First-principles data

r²SCAN+U gives Ni7(PO4)6 (P-1) a distance to the convex hull of 86 meV atom⁻¹, a density of states at the Fermi level of 0.26 per eV per atom, an unrenormalized Sommerfeld coefficient γ$_{0}$ of 22.2 mJ/(mol K²) and a density ρ of 4.14 g/cc. r2SCAN meta-GGA predicts that LaY$_{2}$In$_{6}$ (P6/mmm) has a distance to the convex hull of 50 meV atom⁻¹, a cohesive energy E$_{c}$ of 3.52 eV per atom, a density of states at the Fermi level of 0.51 per eV per atom, an unrenormalized Sommerfeld coefficient γ$_{0}$ of 10.89 mJ/(mol K²) and a density ρ of 7.09 g/cc. r2SCAN meta-GGA predicts that Ti$_{3}$NbFe$_{4}$ (P4/mmm) has a distance to the convex hull of 58 meV atom⁻¹, a cohesive energy E$_{c}$ of 5.03 eV per atom, a density of states at the Fermi level of 0.68 per eV per atom, an unrenormalized Sommerfeld coefficient γ$_{0}$ of 12.80 mJ/(mol K²) and a density ρ of 6.90 g/cc. r2SCAN meta-GGA gives Y$_{3}$PdGa$_{3}$Ge$_{2}$ (P$\bar{6}$2m) a distance to the convex hull of 18 meV atom⁻¹, a cohesive energy E$_{c}$ of 4.48 eV per atom, a density of states at the Fermi level of 0.38 per eV per atom, an unrenormalized Sommerfeld coefficient γ$_{0}$ of 8.01 mJ/(mol K²) and a density ρ of 6.76 g/cc. r2SCAN meta-GGA predicts that Th$_{3}$AgC (Cmcm) has a distance to the convex hull of 0.0 meV atom⁻¹, a cohesive energy E$_{c}$ of 5.91 eV per atom, a density of states at the Fermi level of 0.77 per eV per atom, an unrenormalized Sommerfeld coefficient γ$_{0}$ of 9.10 mJ/(mol K²), a density ρ of 10.83 g/cc and a ΔH$_{f}$ (incl. SOC) of -0.262 eV per atom. r²SCAN+U predicts that Sr4NiSb3O12 (Im-3m) has a distance to the convex hull of 82 meV atom⁻¹, a density of states at the Fermi level of 0.11 per eV per atom, an unrenormalized Sommerfeld coefficient γ$_{0}$ of 5.0 mJ/(mol K²), a density ρ of 6.07 g/cc and a ΔH$_{f}$ (incl. SOC) of -2.294 eV per atom. r2SCAN meta-GGA predicts that Ag$_{2}$Pd$_{2}$RhO$_{6}$ (C2/m) has a distance to the convex hull of 97 meV atom⁻¹, a cohesive energy E$_{c}$ of 3.79 eV per atom, a density of states at the Fermi level of 0.41 per eV per atom, an unrenormalized Sommerfeld coefficient γ$_{0}$ of 10.7 mJ/(mol K²) and a density ρ of 6.78 g/cc. r2SCAN meta-GGA gives CrFe3Ni6 (P21/m) a distance to the convex hull of 74 meV atom⁻¹, a cohesive energy E$_{c}$ of 4.58 eV per atom, a density of states at the Fermi level of 0.67 per eV per atom, an unrenormalized Sommerfeld coefficient γ$_{0}$ of 15.8 mJ/(mol K²) and a density ρ of 8.50 g/cc. r2SCAN meta-GGA predicts that Fe$_{2}$NbAl (P4/mmm) has a distance to the convex hull of 71 meV atom⁻¹, a cohesive energy E$_{c}$ of 5.00 eV per atom, a density of states at the Fermi level of 0.37 per eV per atom, an unrenormalized Sommerfeld coefficient γ$_{0}$ of 3.52 mJ/(mol K²) and a density ρ of 7.08 g/cc. r2SCAN meta-GGA predicts that Mg3Ag2Au2 (C2/m) has a distance to the convex hull of 40 meV atom⁻¹, a cohesive energy E$_{c}$ of 2.91 eV per atom, a density of states at the Fermi level of 0.27 per eV per atom, an unrenormalized Sommerfeld coefficient γ$_{0}$ of 4.55 mJ/(mol K²), a density ρ of 9.14 g/cc and a ΔH$_{f}$ (incl. SOC) of -0.389 eV per atom. r2SCAN meta-GGA gives TiNb$_{4}$Zn (P4/mmm) a distance to the convex hull of 100 meV atom⁻¹, a cohesive energy E$_{c}$ of 5.30 eV per atom, a density of states at the Fermi level of 1.28 per eV per atom, an unrenormalized Sommerfeld coefficient γ$_{0}$ of 18.12 mJ/(mol K²) and a density ρ of 7.80 g/cc. In experiments on Ta3Be2 (P4/mbm), the density is 13.27 g/cm³ (X-ray density). r2SCAN meta-GGA predicts that Ta$_{3}$Be$_{2}$ (P4/mbm) has a distance to the convex hull of 0.0 meV atom⁻¹, a cohesive energy E$_{c}$ of 6.50 eV per atom, a density of states at the Fermi level of 0.69 per eV per atom, an unrenormalized Sommerfeld coefficient γ$_{0}$ of 8.20 mJ/(mol K²), a density ρ of 13.24 g/cc and a ΔH$_{f}$ (incl. SOC) of -0.208 eV per atom.